DFT results

With rVV10, we obtain for Cu5Ga [#65] a calculated band gap of 0.00 eV.
With r2SCAN, we obtain for K2HgGeBr6 [#146] a r²SCAN bandgap excluding SOC of 0.87 eV.
With r2SCAN, we obtain for the (101) facet of Ca10Si6F [#121] (outermost layer Si, subsurface Ca) a workfunction of 3.31 eV.
Calculations on V2MnSi [#40] with r2SCAN yield a C44 of 164 GPa, a C55 of 126 GPa and a C66 of 127 GPa.
With r2SCAN, we obtain for Ca2Ag4InSn3 [#115] an Im ε_inter at ħω = 3 eV of 12 and an Im ε_inter at ħω = 5 eV of 5.3.
With r2SCAN with HSE06 band edges, we obtain for O(F) in podlesnoite (BaCa2(CO3)2F2) a zero-phonon line (ZPL) for electron capture at q = 0 of 4.41 eV, a relaxation energy for electron capture in charge state 0 of 1.66 eV, a mean phonon energy ħω for electron capture at q = 0 of 44 meV, a lower bound on the Huang–Rhys factor S for electron capture in charge state 0 of 37.6 and a PL band maximum ħω_max for radiative capture of a CBM electron in charge state 0 of 2.76 eV.
With r2SCAN+rVV10 with HSE06 band edges, we obtain for P4/nmm NdSF(001) with a Pa-3 MgTe2(110) overlayer (remark: 4f levels left out) a band offset VBM(film) − VBM(substrate) of 1.73 eV and a band offset CBM(film) − CBM(substrate) of 1.42 eV.
Calculations on Li on Hg's site in Cu2HgSiTe2S2 [C2] (in the growth that favours it most) with r2SCAN with HSE06 band edges yield a midgap formation energy of -0.09 eV.
Calculations on Mg3PdAu12 [#123] with r2SCAN yield a B_0 of 134 GPa.
Calculations on Nb7Au [P4/mmm] with GFN1-xTB (tight binding) yield a V/N of 17.9 Å3/atom.
Calculations on the Fm-3m HfN(100)/R-3m CuInO2(01-12) interface with r2SCAN+rVV10 (remark: this method failed a lab check: work of separation) yield a work of separation W_sep of 2.14 J/m2.
Calculations on Ca4RhSn8 [#25] with r2SCAN yield an optical reflectivity R at 450 nm of 52 %, an optical reflectivity R at 550 nm of 62 %, an optical reflectivity R at 633 nm of 68 % and an optical reflectivity R at 650 nm of 69 %.
Calculations on holes in Ca2Ge3O8 [#12] with HSE06 + spin-orbit coupling yield a maximum power factor per unit relaxation time (PF/τ) at 300 K of 22 ×10¹⁰ W/(m K² s), a maximum power factor per unit relaxation time (PF/τ) at 600 K of 26 ×10¹⁰ W/(m K² s) and a maximum power factor per unit relaxation time (PF/τ) at 900 K of 26 ×10¹⁰ W/(m K² s).
Calculations on the (01-1) surface of BaMoF6 [P-1] (ending in F over F, F and BaMo, from the bulk band edges) with HSE06 yield a CBM depth below vacuum of 4.69 eV.
Calculations on Ba3MgIn2 [P4/mmm] with r2SCAN yield a spectral width of the indefinite-permittivity range of 0.00 eV and an average interband ε₂ between 800 and 2500 nm of 31.
With r2SCAN, we obtain for Hf2TiN2 [Pnma] an Im ε_inter at ħω = 3 eV of 11 and an Im ε_inter at ħω = 5 eV of 5.9.
With r2SCAN+rVV10, we obtain for the F-43m InAs(110)/P21/c SrNb2O6(010) interface a work of separation W_sep of 0.301 J/m2, a shortest nearest-neighbor distance across the interface of 1.86 Å and an interface dipole Δ of 0.669 eV.
With r2SCAN+rVV10, we obtain for Cs2RbBiCl6 [#14] a Bi 6p orbital occupancy per atom of 1.8, a Cl 3p orbital occupancy per atom of 5.6 and a centre of gravity of the occupied Cl 3p states with respect to the top of the valence band of -1.36 eV.
With r2SCAN, we obtain for SrNiCuIn [R3m] a ħω_p (intraband, unscreened) of 5.34 eV, a lowest principal unscreened plasma frequency of 3.07 eV, an energy of the lowest plasmon mode of 10.86 eV, a −ε_1/ε_2 at 633 nm of 0.48, a total solar absorptance of an opaque surface of 39 % and a T_lum (film thickness 10 nm) of 45 %.
With r2SCAN, we obtain for D024 HfPt3 [P63/mmc] a lightness in the CIE L*a*b* color space of 78, a colour parameter a* of 2, a b* (CIELAB color) of 0.00 and a colour coordinate C* (CIELAB) of 2.
Calculations on HfNi2Zn [#194] with r2SCAN yield an optical reflectivity R at 450 nm of 43 %, an optical reflectivity R at 550 nm of 50 %, an optical reflectivity R at 633 nm of 58 % and an optical reflectivity R at 650 nm of 58 %.
Calculations on CoPt9In2 [#123] with r2SCAN (remark: metallic, and in good metals electrons carry most of the heat) yield a Pugh's ratio B/G of 3.23, a longitudinal speed of sound of 4.20 km s⁻¹, a transverse wave speed c_T of 1.97 km s⁻¹, a Debye sound velocity v_D of 2.22 km s⁻¹, a Debye temperature T_D of 264 K and a κ_min of 0.72 W/m-K.
Calculations on Ti2Ir [#139] with HSE06 (remark: without LO-TO splitting) yield a maximum zone-center phonon frequency (no LO-TO splitting) of 394 cm^-1.
With HSE06, we obtain for Zn2HfO4 [#12] a net magnetization of 0.00 μ_B/atom.